Simulation summary

formula; symmetry; theory; result
inverse spinel ferrosoferric oxide; -; GGA-PBEsol; volume of the unit cell (Z = 8) 566.4 Å³
zinc silicon nitride (ZnSiN2); R3m; CHGNet 0.3.0+D3(BJ) (machine-learned potential); "conventional cell volume (hexagonal axes) 125.9 Å³; number of atoms in the cell 12"
Bi6TeSe5; P3m1; PET-OMAD-S+D3(BJ) (machine-learned potential); unit cell volume (Z = 1) 336.6 Å³
calcium dioxide (CaO2); C2/c; HSE06; unit-cell volume (Z = 4) 152.8 Å³
BiRbCs2F6; Fm-3m; PET-MAD-S 1.6 (machine-learned potential); "unit cell volume (40 atoms) 941.9 Å³; volume per atom 23.55 Å³"
Al4PbSb4S; R3m; GGA-PBEsol; "unit cell volume (hexagonal axes) 905.8 Å³; number of atoms in the cell 30"
LuCuSn; F-43m; r²SCAN; "unit cell volume 255.0 Å³; number of atoms in the cell 12; volume per atom 21.25 Å³"
MoTlBr5; P-1; r2SCAN+U+rVV10; "unit cell volume 422.2 Å³; number of atoms in the cell 14"
MoWSe3Te; P3m1; PBE+D3(BJ); "volume of the unit cell 124.5 Å³; number of atoms in the cell 6"
Heusler SnPd2Ti; Fm-3m; GGA-PBEsol; volume of the unit cell (16 atoms) 259.5 Å³
MoTaN; P4/nmm; GGA-PBEsol; unit cell volume (Z = 2) 72.84 Å³
AgPdSrGe2; F222; vdW-DF3-opt1; unit cell volume (20 atoms) 404.3 Å³
Cu5FeSc2Ga3AlO13; P3m1; r2SCAN+U; "unit cell volume 284.5 Å³; number of formula units Z 1; volume per atom 11.38 Å³"
Ga2Ti6N; P-3m1; r²SCAN; "cell volume V (9 atoms) 133.1 Å³; volume per atom 14.79 Å³"
GeC2N4; Pn-3m; GGA-PBE; cell volume V (Z = 2) 328.6 Å³
ThNa2Cs2O4; C2/m; r²SCAN; "unit cell volume 374.8 Å³; number of formula units Z 2"